According to Boltzmann equation in r2SCAN, ZnBe$_{2}$S$_{3}$ [Imm2, orthorhombic] (temperature: 300) has a direction-averaged lattice contribution to the thermal conductivity at 300 K from Boltzmann transport theory at the r2SCAN level of 29.30 W/mK, a lowest directional κ$_{L}$ at 300 K (r2SCAN) of 26.5 W/mK, a κ$_{L}$,max/κ$_{L}$,min at 300 K (r2SCAN, BTE) of 1.30, a mean fractional phonon linewidth at T = 300 K from r²SCAN Boltzmann transport calculations of 0.60 % and a fractional contribution of intermode tunnelling to κ$_{ph}$ at T = 300 K from the phonon Boltzmann equation in r2SCAN of 0.42 %.
At the Boltzmann equation in r2SCAN+rVV10 level, NaGaSb$_{4}$ [Pnma, orthorhombic] (temperature: 300) shows a direction-averaged lattice contribution to the thermal conductivity at 300 K from Boltzmann transport theory at the r2SCAN level of 0.79 W/mK, a 300 K lattice thermal conductivity (LTC) in the lowest-κ direction from r2SCAN Boltzmann transport calculations of 0.41 W/mK, a κ$_{L}$,max/κ$_{L}$,min at 300 K (r2SCAN, BTE) of 3.69, a mean fractional phonon linewidth at T = 300 K from r²SCAN Boltzmann transport calculations of 3.98 % and a fractional contribution of intermode tunnelling to κ$_{ph}$ at T = 300 K from the phonon Boltzmann equation in r2SCAN of 14.33 %.
According to Boltzmann equation in r2SCAN, Rb$_{2}$CdZn$_{2}$GeTe$_{6}$ [C2/c, monoclinic] (temperature: 300) has a direction-averaged lattice contribution to the thermal conductivity at 300 K from Boltzmann transport theory at the r2SCAN level of 0.30 W/mK, a 300 K lattice thermal conductivity (LTC) in the lowest-κ direction from r2SCAN Boltzmann transport calculations of 0.21 W/mK, a κ$_{L}$,max/κ$_{L}$,min at 300 K (r2SCAN, BTE) of 1.65, a mean fractional phonon linewidth ⟨Γ/ω⟩ at T = 300 K from r²SCAN of 5.2 % and a proportion of the phonon thermal conductivity due to interband tunnelling at 300 K in r2SCAN of 50 %.
At the Boltzmann equation in r2SCAN level, NaAlSi7P2 [P21/m] (temperature: 300) shows a direction-averaged lattice contribution to the thermal conductivity at 300 K from Boltzmann transport theory at the r2SCAN level of 9.97 W/mK, a mean fractional phonon linewidth ⟨Γ/ω⟩ at T = 300 K from r²SCAN of 0.7 % and a fractional contribution of intermode tunnelling to κ$_{ph}$ at T = 300 K from the phonon Boltzmann equation in r2SCAN of 6.80 %.
At the Boltzmann equation in r2SCAN+rVV10 level, chalcopyrite CdSnP$_{2}$ [I$\bar{4}$2d, tetragonal] (temperature: 300) shows a direction-averaged lattice contribution to the thermal conductivity at 300 K from Boltzmann transport theory at the r2SCAN level of 16.77 W/mK, a 300 K lattice thermal conductivity (LTC) in the lowest-κ direction from r2SCAN Boltzmann transport calculations of 16.71 W/mK, a κ$_{L}$,max/κ$_{L}$,min at 300 K (r2SCAN, BTE) of 1.01, a r2SCAN+vdW average phonon linewidth-to-frequency ratio at 300 K of 0.5 % and a fractional contribution of intermode tunnelling to κ$_{ph}$ at T = 300 K from the phonon Boltzmann equation in r2SCAN of 0.60 %. When CdSnP2 (I-42d) is measured, the thermal conductivity is 14 W/(m K) (chalcopyrite, 300 K).
According to Boltzmann equation in r2SCAN+rVV10, Mg3H4O [R-3m] (temperature: 300) has a direction-averaged lattice contribution to the thermal conductivity at 300 K from Boltzmann transport theory at the r2SCAN level of 21.67 W/mK, a 300 K lattice thermal conductivity (LTC) in the lowest-κ direction from r2SCAN Boltzmann transport calculations of 1.58 W/mK, a ratio of the largest to the smallest principal lattice thermal conductivity at 300 K in r2SCAN with van der Waals interactions of 20.1, a r2SCAN+vdW average phonon linewidth-to-frequency ratio at 300 K of 1.3 % and a fractional contribution of intermode tunnelling to κ$_{ph}$ at T = 300 K from the phonon Boltzmann equation in r2SCAN of 1.00 %.
At the Boltzmann equation in r2SCAN+D4 level, ZrBr2 [P63/mmc] (temperature: 300) shows a direction-averaged lattice contribution to the thermal conductivity at 300 K from Boltzmann transport theory at the r2SCAN level of 14.50 W/mK, a 300 K lattice thermal conductivity (LTC) in the lowest-κ direction from r2SCAN Boltzmann transport calculations of 0.95 W/mK, a κ$_{L}$,max/κ$_{L}$,min at 300 K (r2SCAN, BTE) of 22.46, a mean fractional phonon linewidth at T = 300 K from r²SCAN Boltzmann transport calculations of 0.55 % and a fractional contribution of intermode tunnelling to κ$_{ph}$ at T = 300 K from the phonon Boltzmann equation in r2SCAN of 0.16 %.
At the Boltzmann equation in r2SCAN+rVV10 level, Bi3ScS6 [P21/m] (temperature: 300) shows a direction-averaged lattice contribution to the thermal conductivity at 300 K from Boltzmann transport theory at the r2SCAN level of 1.22 W/mK, a 300 K lattice thermal conductivity (LTC) in the lowest-κ direction from r2SCAN Boltzmann transport calculations of 0.61 W/mK, a κ$_{L}$,max/κ$_{L}$,min at 300 K (r2SCAN, BTE) of 3.17, a mean fractional phonon linewidth at T = 300 K from r²SCAN Boltzmann transport calculations of 3.70 % and a fractional contribution of intermode tunnelling to κ$_{ph}$ at T = 300 K from the phonon Boltzmann equation in r2SCAN of 24.00 %.